Calculated properties

Within r²SCAN+D3(BJ)-ATM, WSi₃O₈ (Immm) is found to have a conventional cell volume (Z = 2) of 207.7 Å³. Hf₂CN (P4/mmm) was studied in DFT (LDA), where its conventional cell volume (4 atoms) equals 46.23 Å³. Within DFT (r2SCAN), BaNdO(BO₃) (Pmc2₁) is found to have a conventional cell volume (14 atoms) of 213.9 Å³. RbLuW2O8 (P-3m1) was studied in r²SCANh, where its conventional cell volume (Z = 1) equals 233.0 Å³ and its volume per atom equals 19.42 Å³. CoNiSi₄ (Pmmn) was studied in MACE-MPA-0 (machine-learned potential), where its conventional cell volume (Z = 2) equals 157.8 Å³. LaIn₂HgSi (I4mm) was studied in DFT (r2SCAN), where its conventional cell volume (10 atoms) equals 248.0 Å³. TaNbN₂ (Pmm2) was studied in DFT (PBEsol), where its conventional cell volume equals 42.55 Å³ and its number of formula units Z equals 1. NiP2 (Pnnm) was studied in DFT (r2SCAN), where its conventional cell volume equals 82.06 Å³ and its number of atoms in the cell equals 6.